SevenNet-0+D3(BJ) (machine-learned potential) run on hafnium trisulfide (HfS3) [P2_1/m, No. 11] finished: volume of the unit cell = 156.0 Å³, number of atoms in the cell = 8, volume per atom = 19.50 Å³
r²SCAN+rVV10 run on Ag2CeSe3 [P2_1/m, No. 11] finished: unit cell volume = 287.2 Å³, number of atoms in the cell = 12, volume per atom = 23.93 Å³
r²SCAN run on Ga3Ta5N [P6_3/mcm, No. 193] finished: volume of the conventional unit cell = 269.1 Å³, number of atoms in the cell = 18, volume per atom = 14.95 Å³
PBE run on hafnium oxide (HfO2) [Pca2_1, No. 29] finished: cell volume V = 135.6 Å³, number of atoms in the cell = 12
r²SCAN run on InGa3P3Bi [R3m, No. 160] finished: volume of the unit cell (hexagonal axes, 24 atoms) = 581.6 Å³
r²SCAN run on Ga2Ba3O6 [Ccce, No. 68] finished: unit cell volume (Z = 4) = 708.8 Å³
PBEsol run on YLuSb2O8 [C2] finished: cell volume V (Z = 2) = 290.6 Å³
HSE06 run on Pb2SnSi5 [Cm, No. 8] finished: conventional cell volume = 417.2 Å³, number of formula units Z = 2
PW91 run on NbTa2TiN4 [P2/m, No. 10] finished: cell volume = 84.60 Å³, number of atoms in the cell = 8
PBEsol run on Hg4ZnTe5 [R3m] finished: unit-cell volume (hexagonal axes) = 997.8 Å³, number of atoms in the cell = 30
BEEF-vdW run on Cu2Ag2TiZr3 [I4mm, No. 107] finished: cell volume = 295.8 Å³, number of atoms in the cell = 16, volume per atom = 18.49 Å³
r²SCAN run on Mn4O5 [I4/m, No. 87] finished: conventional cell volume (18 atoms) = 216.5 Å³
rVV10 run on Y2S2BrI [Pmm2, No. 25] finished: unit-cell volume (6 atoms) = 189.5 Å³
rev-vdW-DF2 run on SnBiSbTe4 [R3m, No. 160] finished: conventional cell volume (hexagonal axes, Z = 3) = 699.9 Å³
vdW-DF3-opt1 run on Ni2KTe2 [I4/mmm, No. 139] finished: unit-cell volume = 231.2 Å³, number of atoms in the cell = 10
MACE-MPA-0 (machine-learned potential) run on NiCo2Fe3 [P-3m1, No. 164] finished: cell volume V = 70.14 Å³, number of formula units Z = 1